Calculated properties

Ca2IrCuN [P4/mmm]
functional: DFT-r2SCAN
E_above_hull: 123 meV per atom
cohesive energy: 4.51 eV per atom
density of states at the Fermi energy: 0.37 per eV per atom
bare electronic specific heat coefficient γ: 4.35 mJ/(mol K²)
mass per unit volume: 6.25 g/cm³
heat of formation with spin-orbit effects included: -0.512 eV per atom

nisbite (NiSb₂)
functional: PBEsol+DMFT
electronic specific heat coefficient: 3.543 mJ/(mol K²)

hexagonal AuTi₄C₂Sb [P6̄m2]
functional: DFT-r2SCAN
E_above_hull: 43 meV per atom
cohesive energy: 5.73 eV per atom
density of states at the Fermi energy: 0.55 per eV per atom
bare electronic specific heat coefficient γ: 10.48 mJ/(mol K²)
mass per unit volume: 7.72 g/cm³
heat of formation with spin-orbit effects included: -0.748 eV per atom

cubic AlRh₂Li [Fm3̄m]
functional: PBEsol+DMFT
electronic specific heat coefficient: 4.432 mJ/(mol K²)

Hf3Pd4Sb4 [Pm]
functional: DFT-r2SCAN
E_above_hull: 108 meV per atom
cohesive energy: 4.80 eV per atom
density of states at the Fermi energy: 0.14 per eV per atom
bare electronic specific heat coefficient γ: 3.5 mJ/(mol K²)
mass per unit volume: 10.55 g/cm³
heat of formation with spin-orbit effects included: -0.639 eV per atom

AgZn with 1 of 10 Ag atoms replaced by Pt
functional: DFT-r2SCAN
volumetric change from elements to compound: -2.43 %
energy of formation ΔE_f: -0.0948 eV/atom
energy above competing phases: 0.0044 eV/atom

tetragonal HfGeSe [P4/nmm]
functional: DFT-PBEsol
lowest optical-branch frequency at the BZ center (negative for an imaginary mode): 88.54 1/cm
coefficient of linear expansion at room temperature averaged over the three principal axes: 9.415 ×10⁻⁶ K⁻¹
linear thermal expansivity normal to the c-axis at room temperature: 9.544 ×10⁻⁶ K⁻¹
linear expansion coefficient α_∥c at room temperature: 9.158 ×10⁻⁶ K⁻¹
overall Grueneisen parameter (T = 300 K): 1.632
constant-pressure heat capacity at room temperature: 71.88 J/(mol K)

triclinic Mn₃O₅ [P1̄]
functional: r²SCAN+U
E_above_hull: 38 meV per atom
density of states at the Fermi energy: 0.24 per eV per atom
bare electronic specific heat coefficient γ: 4.56 mJ/(mol K²)
mass per unit volume: 4.91 g/cm³

cubic Al₄Ni₃Pt [Im3̄m]
functional: PBEsol+DMFT
electronic specific heat coefficient: 7.832 mJ/(mol K²)

trigonal Al₂YGe₂ [P3̄m1]
functional: DFT-r2SCAN
S_vib(50 K): 13.0 J/(mol K)
S_vib(100 K): 47.5 J/(mol K)
S_vib(200 K): 109.5 J/(mol K)
S_vib(298 K): 153.5 J/(mol K)
S_vib(600 K): 236.5 J/(mol K)
S_vib(1000 K): 299.5 J/(mol K)

TaVGa2 [Pm]
functional: PBEsol+DMFT
electronic specific heat coefficient: 3.696 mJ/(mol K²)

tetragonal Sn₂CuCoSc₂ [P4̄m2]
functional: r²SCAN, harmonic, at constant volume
r2SCAN harmonic phonon heat capacity at 298 K: 141.6 J/(mol K)